ZnNi6Ta in P4/mmm; r²SCAN; plasma frequency: 2.73 eV; rms Fermi velocity: 2.45 ×10⁵ m/s; resistivity times mean free path: 21.4 ×10⁻¹⁶ Ω m²; lowest plasma frequency: 2.26 eV; highest plasma frequency: 2.94 eV; resistivity times mean free path along best axis: 19.7 ×10⁻¹⁶ Ω m²
InAuPtPd in Pmmm; r²SCAN (remark: metallic, and in good metals electrons carry most of the heat); electronic thermal conductivity by Wiedemann Franz at 300 K: 69 W/(m K); bulk over shear modulus: 2.84; longitudinal sound speed: 4.08 km/s; transverse sound speed: 2.00 km/s; mean sound speed: 2.24 km/s; Debye temperature: 262 K; minimum lattice thermal conductivity: 0.69 W/(m K)
cadmium diarsenide in I4122, -0.8% [001] uniaxial strain; HSE06; volume: 25.4 Å³/atom
La8As3NTe4 in R-3m; r2SCAN+rVV10; colour CIELAB (L*): 59; colour CIELAB (a*): -5; colour CIELAB (b*): -1; colour CIELAB (C*): 5
C4H6O7Sr in P21; r2SCAN and r2SCAN+rVV10; static dielectric constant: 5.1
C6H12N2O4 in P21; r2SCAN+rVV10; mean Bader charge (C): 0.76 e; mean Bader charge (H): 0.25 e; mean Bader charge (O): -1.26 e; mean Bader charge (N): -1.26 e
Ga3RuLa in I4mm; RPA@r2SCAN; formation energy: -0.48 eV/atom
LaPtBN in P4/nmm, Y substituting for La, 1 in 8; HSE06; substitution energy: -0.11 eV
YTaPt2Sn2 in I-42d, compare: mixture; PBEsol against the same mixture relaxed again; energy in PBEsol above the mixture of its competing phases: -42 meV per atom
monoclinic BiVO4(010) covered by Nb(100); r2SCAN+rVV10 with HSE06 band edges (remark: this method failed a lab check: a barrier's change between two metals on one substrate); hole barrier: 2.50 eV
Ir6TiZr in Fm-3m, -0.8% [001] uniaxial strain; r²SCAN; volume: 14.9 Å³/atom
PuPbNa2Se4 in P2/m; r2SCAN+rVV10; mean Bader basin volume (Na): 9.9 Å³; mean Bader basin volume (Pb): 24.9 Å³; mean Bader basin volume (Pu): 20.4 Å³; mean Bader basin volume (Se): 37.0 Å³
amorphous Ge38In9Se53; r2SCAN+rVV10 (remark: a learned potential made the glass); harmonic heat capacity (500 K): 0.307 J/(g K); harmonic heat capacity (600 K): 0.309 J/(g K)
PdNb2Te5 in C2/m; HSE06; calculated band gap with spin-orbit coupling: 0.00 eV
FeMnGe in Pmmn; r²SCAN; volume: 13.4 Å³/atom
C10H10Na2O8S2 in P21/c; r2SCAN+rVV10; field gradient Vzz (Na): 1.26 ×10²¹ V/m²; field gradient's asymmetry (Na): 0.37; quadrupole coupling size (Na): 3.17 MHz; highest NQR line (Na): 1.62 MHz; field gradient Vzz (S): -1.09 ×10²¹ V/m²; field gradient's asymmetry (S): 0.77